DFT results

Q: What does PBE+D3(BJ) give for SnGeF8 in C2/m?
A: The shortest Sn–neighbor distance in the first coordination shell is 1.893 Å and the maximum first-shell bond length around tin is 2.084 Å.

Q: What does PBEsol give for Sn3GeSi2N8 in Pm?
A: The shortest Sn–neighbor distance in the first coordination shell is 1.982 Å and the maximum first-shell bond length around tin is 2.085 Å.